Simulation summary

Calculations on ordered Sr2.5Ca0.5Ag2Hg (C2/m) with r²SCAN yield a cell volume V of 704.5 Å³ and a number of atoms in the cell of 24.
Calculations on SnPb3CGe3 (P3m1) with GGA-PBEsol yield a cell volume V (8 atoms) of 217.4 Å³ and a volume per atom of 27.17 Å³.
Calculations on ordered InP0.75Sb0.25 (Amm2) with SOGGA yield a cell volume V of 436.3 Å³ and a number of atoms in the cell of 16.
With r²SCAN, we obtain for CsKAgF6 (C2) a cell volume V (Z = 2) of 406.6 Å³ and a volume per atom of 22.59 Å³.
With PBEsol+D3(BJ), we obtain for Cd2Si2Bi3Sb (C2) a cell volume V (16 atoms) of 485.3 Å³.
Calculations on CoTaN2 (R-3m) with r²SCAN yield a cell volume V (hexagonal axes) of 148.7 Å³ and a number of formula units Z of 3.
With r²SCAN, we obtain for Sn4SbSe3 (Pm-3m) a cell volume V (8 atoms) of 220.4 Å³.
Calculations on MgCu2ZnO4 (C2) with GGA-PBEsol yield a cell volume V of 347.8 Å³, a number of formula units Z of 4 and a volume per atom of 10.87 Å³.
With PET-OMat-S (machine-learned potential), we obtain for Pt7Sn3 (C2/m) a cell volume V of 346.8 Å³ and a number of atoms in the cell of 20.
With r²SCAN, we obtain for PbSnTeS (Pmmm) a cell volume V of 239.1 Å³, a number of atoms in the cell of 8 and a volume per atom of 29.88 Å³.
Calculations on Li2LaIn (P6_3/mmc) with r²SCAN yield a cell volume V of 188.6 Å³, a number of formula units Z of 2 and a volume per atom of 23.58 Å³.
With r2SCAN+rVV10, we obtain for C10H12CdO8 (C2/c) a cell volume V of 1120 Å³ and a number of atoms in the cell of 124.
Calculations on TaW2Ga (Fm-3m) with r²SCAN yield a cell volume V of 255.8 Å³ and a number of formula units Z of 4.
Calculations on Mg5Zn7O12 (Pm) with r2SCAN+rVV10 yield a cell volume V (Z = 1) of 281.5 Å³ and a volume per atom of 11.73 Å³.
With MACE-MPA-0 (machine-learned potential), we obtain for Li8Be4Sn3Ge (P-43m) a cell volume V of 222.7 Å³ and a number of formula units Z of 1.
With r²SCAN, we obtain for CsRbNa4O3 (I4mm) a cell volume V of 316.8 Å³ and a number of atoms in the cell of 18.